Computed values

formula; space group; case; functional; remark; result
Al₅TlAc₅; P-6m2; -; DFT (r2SCAN); -; "⟨q_Bader⟩(Ac) 1.15 e; ⟨q_Bader⟩(Tl) -1.87 e; ⟨q_Bader⟩(Al) -0.78 e"
Mg₅Ca₂As₃N₂; I4/mmm; -; DFT (r2SCAN); -; "average Bader volume of Ca 13.8 Å³; average Bader volume of Mg 5.6 Å³; average Bader volume of As 38.7 Å³; average Bader volume of N 19.1 Å³"
RhCoZr₆; I4/mmm; -; DFT (r2SCAN); -; magnetic moment per atom 0.17 μB/atom
HfMo2 on GaAs(001); -; -; DFT (r2SCAN); -; interface energy per unit area 0.30 J m⁻²
ordered Hf₀.₇₅Ti₀.₂₅V₂; Cm; -; DFT (r2SCAN); -; "principal component of the electric field gradient at the titanium site -2.81 ×10²¹ V/m²; asymmetry parameter of the electric field gradient at Ti 0.22; size of the Ti NMR quadrupolar coupling CQ 16.8 MHz; position of the highest-frequency peak in the titanium NQR spectrum 3.58 MHz"
MnCuCo4Sn2; P4/mmm; 1 + 1 superlattice; HSE03; doubtful: it relaxed to a cell whose proportions differ from the given one's by over 8%; "near-Fermi-level density of states (DOS, window half-width ≈ 0.4 eV) 0.373 states/eV per atom; spin polarization ratio near the Fermi energy -35.13 %; maximum spin magnetic moment on a single atom 4.109 Bohr magnetons"
CuPdTe3; P-3m1; -; r²SCAN+rVV10; -; magnetic moment per atom 0.00 μB/atom
Sr2OI2; Ibam; at 300 K; r²SCAN+rVV10; -; "upper cut-off frequency enclosing 50% of the integrated spectral thermal conductivity κ(ω) 42 cm-1; upper cut-off frequency enclosing 90% of the integrated spectral thermal conductivity κ(ω) 178 cm-1"
PdCuRbSe₅; P2₁/m; -; DFT (r2SCAN); -; "Rb 4p PDOS per atom integrated over occupied states 6.0; rubidium 4p band centre (filled states only, valence band top at zero) -10.78 eV; Cu 3d PDOS per atom integrated over occupied states 9.7; copper 3d band centre (filled states only, valence band top at zero) -2.06 eV; Pd 4d PDOS per atom integrated over occupied states 9.1; palladium 4d band centre (filled states only, valence band top at zero) -2.43 eV"
Cs5KAs2; P-6m2; -; DFT (LDA); -; calculated band gap Eg 0.00 eV
Fm-3m MgO(100) on F-43m InSb(100); -; -; r²SCAN+rVV10; -; "interface separation energy 0.451 J m⁻²; minimum interfacial distance 2.35 Å; interface dipole (ID) -1.38 eV"
β-Lu₂Si₂O₇(010) covered by tetragonal MgF₂(110); -; -; r²SCAN+rVV10 with HSE06 band edges; -; "ΔEv (film relative to the substrate) -3.36 eV; ΔEc (film relative to the substrate) -0.46 eV"
hcp hafnium; P6₃/mmc; at 600 kelvin; DFT (r2SCAN); "metallic, and in good metals electrons carry most of the heat; by r2SCAN, their part is 26 W/(m K) at 300 K; the lattice part leaves out scattering by electrons, so may be too high"; "κL,a 8.0 W/m-K; κ_lat (b axis) 8.0 W/m-K; κph ∥ c 8.1 W/m-K"
Os₂Ca₂Ge₂C; C2/m; -; DFT (r2SCAN); -; mean bond length at the Ge site for 4-fold coordination 2.547 Å
Co7Ni; Fm-3m; double counting: fixed, bands: r2scan, kelvin: 600; r²SCAN+DMFT at 600 K with a fixed double counting; -; share of the density of states projected onto magnetic ions at the poorer gap edge in dynamical mean-field theory (0 if there is no gap or a wide band sets it) 0.00 %
Co₁₀VTa₅; Immm; -; PET-OMat-S (machine-learned potential); -; "polycrystalline transverse sound velocity 2.429 km/s; ΘD (elastic) 346.8 K"
C₆H₁₄Cl₂Na₂O₉S₂; C2/c; -; DFT (r2SCAN); -; Eg (r2SCAN, no SOC) 5.46 eV
monoclinic ZrS₃(001) covered by orthorhombic AlGaN₂(100) [wurtzite (11-20)]; -; -; r²SCAN+rVV10 with HSE06 band edges; -; "ΔEv (film relative to the substrate) 0.0364 eV; ΔEc (film relative to the substrate) 2.46 eV"
CdHgSTe; R3m; -3.6% biaxial strain in the (10-10) plane; MACE-MPA-0 (machine-learned potential); -; "strain energy Es 15.72 meV per atom; average in-plane stress (tensile positive) -2.163 GPa"
Mn₂BaGe₂; I4/mmm; (100) surface plane, slab thickness = 8.1 Å; DFT (PBEsol); -; work function Φ 3.45 eV
Fe₄RuHf; F-43m; -; hybrid DFT (HSE06); -; magnetic moment per atom 2.01 μB/atom
L10 NbIr(110)/cubic BaZrO₃(110) stack; -; -; r²SCAN+rVV10; -; "minimum interfacial distance 2.11 Å; interface dipole (ID) 1.79 eV"
Ca₂BaO₃; P-3m1; -; GW (G0W0@r²SCAN); -; calculated band gap Eg 4.57 eV
Ca3AsCl3; Pm-3m; interstitial Cl, in the growth that favours it most; r²SCAN+rVV10 with HSE06 band edges; further charges may be stable; "formation energy (charge 0, Fermi level at VBM) 1.88 eV; formation energy (charge -1, Fermi level at VBM) 2.28 eV"
PbCsAsCl₆; P312; -; r²SCAN+rVV10; -; "principal component of the electric field gradient at the cesium site -4.07 ×10²¹ V/m²; asymmetry parameter of the electric field gradient at Cs 0.00; size of the Cs NMR quadrupolar coupling CQ 0.338 MHz; position of the highest-frequency peak in the cesium NQR spectrum 0.072 MHz; principal component of the electric field gradient at the lead site 6.76 ×10²¹ V/m²; asymmetry parameter of the electric field gradient at Pb 0.00"
CdZnO2; Pmn21; electrons; r²SCAN + SOC; The undoped crystal's own electrons and holes change the coefficient by 10 μV/K or more up to 10¹⁸ per cm³ at 600 K and up to 10¹⁹ at 900 K, and the second set's often at heavier doping and lower temperature too. Those values hang on the gap, and on giving electrons and holes the same relaxation time. r2SCAN usually makes a gap too narrow. HSE06 gives these bands a gap of 1.47 eV; "highest power factor normalised by the relaxation time at 300 K 1.1 ×10¹⁰ W/(m K² s); highest power factor normalised by the relaxation time at 600 K 3.3 ×10¹⁰ W/(m K² s); highest power factor normalised by the relaxation time at 900 K 6.4 ×10¹⁰ W/(m K² s)"
CuAlSe2; R3m; -; DFT (r2SCAN); -; "Cu 3d PDOS per atom integrated over occupied states 9.8; centroid of the occupied Cu 3d PDOS (EF = 0) -2.38 eV; Al 3p PDOS per atom integrated over occupied states 1.6; Se 4p PDOS per atom integrated over occupied states 4.7; centroid of the occupied Se 4p PDOS (EF = 0) -4.84 eV"
Zr₂Sc; Cmcm; -; isotropic Eliashberg theory in r²SCAN; -; isotropic Eliashberg Tc 0.5 K
MoZrSe₃Te; P3m1; +0.5% equibiaxial strain in (0001); rVV10; -; frequency of the lowest Γ-point optical mode (negative values denote imaginary frequencies) 17.78 cm-1
SrPb5Te6; C2/m; +4.5% biaxial strain in the (010) plane, other dimensions held; hybrid DFT (HSE06); -; calculated band gap Eg 1.62 eV
Ta₅C₆; Cmmm; -; r²SCAN-L; -; calculated band gap Eg 0.00 eV
Pd8ON15; P1; far pair; hybrid DFT (HSE06); -; calculated E_gap (HOMO-LUMO) 0.000 eV